Simulation summary

Task: estimate the PBEsol result for CoYF₆ (space group R-3) (in the InCoF₆ lattice).
Answer: D(E) averaged from about 0.2 eV below to about 0.2 eV above EF 0.835 states/eV per atom, degree of spin polarisation around EF -100 % and max. atomic spin moment ms 3.092 Bohr magnetons

Task: estimate the PBEsol result for CoTa₈ (space group I4/mmm) (-1% equibiaxial strain in (001)).
Answer: D(E) averaged from about 0.2 eV below to about 0.2 eV above EF 0.828 states/eV per atom, ΔE vs. the undeformed cell 3.109 meV per atom and average in-plane normal stress (+ tensile, − compressive) -3.011 GPa